Simulation summary

Task: estimate the r2SCAN+rVV10 result for CsRb2O (space group C2/c).
Answer: cell volume per atom 47 A^3/atom